Calculated properties

[hybrid DFT (HSE06)] Mg2GeO4 (Fd-3m): conventional cell volume = 559.6 Å³, number of formula units Z = 8
[r²SCAN+D3(BJ)] tetraphosphorus trisulfide (P₄S₃) (R3̄m): conventional cell volume (hexagonal axes) = 747.8 Å³, number of formula units Z = 6, volume per atom = 17.80 Å³
[r²SCAN+rVV10] Cs2CrCl4 (I4/mmm): conventional cell volume = 425.3 Å³, number of atoms in the cell = 14
[MACE-MPA-0 (machine-learned potential)] MnMoNi₆ (P6̄m2): conventional cell volume (8 atoms) = 93.51 Å³
[DFT (r2SCAN)] FrLa3F10 (Fm-3m): conventional cell volume = 1925 Å³, number of atoms in the cell = 112
[DFT (r2SCAN)] MgO₆PbSi₂ (C2/c): conventional cell volume (Z = 4) = 472.4 Å³
[r²SCAN+rVV10] AuSiTe (Pnma): conventional cell volume = 311.2 Å³, number of formula units Z = 4, volume per atom = 25.93 Å³
[DFT (r2SCAN)] Nb₇Rh₆ (R3̄m): conventional cell volume (hexagonal axes, Z = 3) = 629.1 Å³, volume per atom = 16.13 Å³
[DFT (r2SCAN)] BaF3 (R-3m): conventional cell volume (hexagonal axes) = 180.7 Å³, number of atoms in the cell = 12
[rev-vdW-DF2] FeMnTe₂ (P4̄m2): conventional cell volume (4 atoms) = 86.19 Å³
[DFT-PBEsol] Co₁₀NiRh₅ (Pm): conventional cell volume (Z = 1) = 185.0 Å³
[DFT-PBEsol] Ni₃PdSi₈ (Cmmm): conventional cell volume (Z = 2) = 330.4 Å³
[DFT-PBE] ScPdIn (P-62m): conventional cell volume = 177.9 Å³, number of formula units Z = 3
[non-SCC DFTB (tight binding)] low quartz (silicon(IV) oxide): conventional cell volume (9 atoms) = 110.7 Å³
[hybrid DFT (HSE06)] Ca2Au4ZnGaIn2 (C222): conventional cell volume (Z = 2) = 445.7 Å³
[PET-OMAD-S (machine-learned potential)] Cd₄Pt₂Y₃ (C2/m): conventional cell volume (Z = 2) = 398.0 Å³, volume per atom = 22.11 Å³